DFT results

Compound  Symmetry  System  Method  Result
Ag1 In1 Zr1  P6̄m2  -  r2SCAN  E_hull 47 meV atom⁻¹; cohesive energy 3.90 eV per atom; density of states at the Fermi level 0.66 per eV per atom; γ_bare 4.65 mJ/(mol K²); mass density 8.46 g cm⁻³
Ga1 Ni1 Rh3  Cmcm  -  r2SCAN  E_hull 68 meV atom⁻¹; cohesive energy 5.02 eV per atom; density of states at the Fermi level 0.97 per eV per atom; γ_bare 11.40 mJ/(mol K²); mass density 11.06 g cm⁻³
Ta2TiVN4  P4mm  -  PBEsol+DMFT  electronic specific heat coefficient 13.328 mJ/(mol K²)
FeB-type TiSi  Pnma  -  PBEsol+DMFT at 600 K with a fixed double counting  magnetic-ion contribution to the states at the poorer edge of the DMFT gap (0 if there is no gap or a wide band sets it) 0.00 %; electronic heat capacity coefficient by DMFT 1.38 mJ/(mol K²)
Al5O6(BO3)  Cmc21  -  harmonic phonons in HSE06 (as a correction to r2SCAN's)  S_vib (298 K, HSE06) 174 J/(mol K); HSE06 harmonic constant-volume heat capacity C_V at 298 K 226 J/(mol K); upper edge divided by lower edge of the lowest-frequency gap in the HSE06 phonon spectrum (set to 1 without a gap) 1.08; highest Γ-point phonon frequency without LO-TO splitting (HSE06) 1426 1/cm; minimum phonon frequency ω_min from the HSE06 hybrid functional (negative if imaginary, otherwise 0) 0 1/cm; lowest zone-center optical phonon frequency (HSE06, imaginary shown as negative) 125 1/cm
Sr2CoPt3Si4  P-4m2  -  PBEsol+DMFT  electronic specific heat coefficient 22.42 mJ/(mol K²)
MgTi  P4/nmm  (101) surface, 10.9 Å film  PBEsol+DMFT  electronic specific heat coefficient 4.186 mJ/(mol K²)
Hf3CP  Cmcm  -  r2SCAN  E_hull 0.0 meV atom⁻¹; cohesive energy 7.15 eV per atom; density of states at the Fermi level 0.34 per eV per atom; γ_bare 4.00 mJ/(mol K²); mass density 12.1 g cm⁻³; formation energy with SOC -1.135 eV per atom
Ga2 Nb1  Pnma  -  r2SCAN  E_hull 0.0 meV atom⁻¹; cohesive energy 4.41 eV per atom; density of states at the Fermi level 0.33 per eV per atom; γ_bare 2.31 mJ/(mol K²); mass density 8.01 g cm⁻³
Fe2 Nb1 Pd9  P4/mmm  -  r2SCAN  E_hull 0.0 meV atom⁻¹; cohesive energy 4.65 eV per atom; density of states at the Fermi level 0.28 per eV per atom; γ_bare 7.8 mJ/(mol K²); mass density 10.93 g cm⁻³
Sc3CrO6  R-3  -  r2SCAN+U  S_vib(50 K) 3 J/(mol K); S_vib(100 K) 22 J/(mol K); S_vib(200 K) 86 J/(mol K); S_vib(298 K) 151 J/(mol K); S_vib(600 K) 299 J/(mol K); S_vib(1000 K) 420 J/(mol K)
Hf3 N8 Ta1 Ti4  R3̄m  -  r2SCAN  E_hull 72 meV atom⁻¹; cohesive energy 7.04 eV per atom; density of states at the Fermi level 0.39 per eV per atom; γ_bare 14.7 mJ/(mol K²); mass density 10.12 g cm⁻³; formation energy with SOC -1.786 eV per atom
Gd1 Sn6 V6  P6/mmm  -  r2SCAN  C_v(50 K) 91 J/(mol K); C_v(100 K) 208 J/(mol K); C_v(200 K) 286 J/(mol K); C_v(298 K) 306 J/(mol K); C_v(600 K) 320 J/(mol K); C_v(1000 K) 322 J/(mol K)
Pd1 Ti1  Pm3̄m  at 16 GPa  PBEsol+DMFT  electronic specific heat coefficient 8.882 mJ/(mol K²)
Ba1 Ni1 Zn11  C2/m  -  r2SCAN  E_hull 106 meV atom⁻¹; cohesive energy 1.88 eV per atom; density of states at the Fermi level 0.44 per eV per atom; γ_bare 13.7 mJ/(mol K²); mass density 7.24 g cm⁻³
Al2 Hf3 In3  P6̄2m  -  r2SCAN  E_hull 90 meV atom⁻¹; cohesive energy 4.45 eV per atom; density of states at the Fermi level 0.45 per eV per atom; γ_bare 8.56 mJ/(mol K²); mass density 9.47 g cm⁻³; formation energy with SOC -0.276 eV per atom